Within DFT (PBEsol), Cd on the Ga site (CdGa) in monoclinic Al1 Ga1 Mg1 O4 in C2/m (site fraction 1/6) is found to have a ΔE_sub of 4.40 eV.
Within r2SCAN meta-GGA, rhombohedral O9 Pb3 Sc4 in R-3 (fixed Ba3Sc4O9 cell) is found to have a lowest optical phonon frequency at Γ (imaginary shown as negative) of -126.0 cm⁻¹.
Within r2SCAN meta-GGA, orthorhombic gallium monoxide in Imm2 (remark: without LO-TO splitting) is found to have an ω_max(Γ) of 647 cm⁻¹.
Within r2SCAN+U, the orthorhombic nickel chromate (011) surface in Cmcm (4 O termination above Cr, from the bulk band edges) is found to have a surface electron affinity of 5.91 eV.